Calculated properties

- Ca9F14O2 (P-3): DFT (r2SCAN) electron Frohlich coupling 3.80, electron polaron binding 224 meV, electron polaron mass 1.5 m_e, mean longitudinal polar phonon 56 meV
- Al3O6Y (C2/c): DFT (r2SCAN) electron Frohlich coupling 2.10, electron polaron binding 166 meV, electron polaron mass 0.78 m_e, hole Frohlich coupling 5.61, mean longitudinal polar phonon 77 meV
- CaFNSr (R3m): DFT (r2SCAN) electron Frohlich coupling 2.02, electron polaron binding 106 meV, electron polaron mass 0.62 m_e, hole Frohlich coupling 7.67, mean longitudinal polar phonon 51 meV
- Ba6BiP3 (P21/m): r2SCAN+rVV10 and r2SCAN electron Frohlich coupling 1.29, electron polaron binding 29 meV, electron polaron mass 0.66 m_e, hole Frohlich coupling 1.42, hole polaron binding 32 meV, hole polaron mass 0.65 m_e
- inverse perovskite BaF3Li: DFT (r2SCAN) electron Frohlich coupling 4.30, electron polaron binding 217 meV, electron polaron mass 1.7 m_e, hole Frohlich coupling 11.3, mean longitudinal polar phonon 47 meV
- Rb2GeS3 (C2/m): r2SCAN+rVV10 and r2SCAN electron Frohlich coupling 4.13, electron polaron binding 92 meV, electron polaron mass 3.1 m_e, hole Frohlich coupling 5.51, mean longitudinal polar phonon 21 meV
- Rb2Se2Te (Cmc21): r2SCAN+rVV10 and r2SCAN electron Frohlich coupling 1.52, electron polaron binding 25 meV, electron polaron mass 0.71 m_e, mean longitudinal polar phonon 17 meV
- breyite (CaSiO3) (P-1): DFT (r2SCAN) electron Frohlich coupling 2.63, electron polaron binding 171 meV, electron polaron mass 0.86 m_e, hole Frohlich coupling 8.12, mean longitudinal polar phonon 63 meV
- Ba2Ga6O11 (Pnnm): DFT (r2SCAN) electron Frohlich coupling 2.15, electron polaron binding 109 meV, electron polaron mass 0.52 m_e, mean longitudinal polar phonon 49 meV
- NaMg(SO4)F (C2/c): DFT (r2SCAN) electron Frohlich coupling 4.32, electron polaron binding 214 meV, electron polaron mass 1.5 m_e, hole Frohlich coupling 17.7, mean longitudinal polar phonon 46 meV
- cubic Na2O4W: DFT (r2SCAN) electron Frohlich coupling 7.77, hole Frohlich coupling 7.39, mean longitudinal polar phonon 53 meV
- ordered Mg0.5Zn0.5Se (Cm): r2SCAN+rVV10 and r2SCAN electron Frohlich coupling 0.543, electron polaron binding 19 meV, electron polaron mass 0.19 m_e, hole Frohlich coupling 1.30, hole polaron binding 47 meV, hole polaron mass 1.2 m_e
- Cu4La4O4SSe3 (P4mm): DFT (r2SCAN) electron Frohlich coupling 1.53, electron polaron binding 58 meV, electron polaron mass 0.83 m_e, hole Frohlich coupling 1.89, hole polaron binding 72 meV, hole polaron mass 1.3 m_e
- AgIn3P2Se2 (P-4m2): r2SCAN+rVV10 and r2SCAN electron Frohlich coupling 0.142, electron polaron binding 4.4 meV, electron polaron mass 0.065 m_e, hole Frohlich coupling 0.405, hole polaron binding 12 meV, hole polaron mass 0.59 m_e
- Cs4Se9Sn3Sr (R3): r2SCAN+rVV10 and r2SCAN electron Frohlich coupling 1.78, electron polaron binding 29 meV, electron polaron mass 0.57 m_e, hole Frohlich coupling 5.96, mean longitudinal polar phonon 16 meV
- BiF7Ge (P21): DFT (r2SCAN) electron Frohlich coupling 5.34, electron polaron binding 269 meV, hole Frohlich coupling 6.56, mean longitudinal polar phonon 46 meV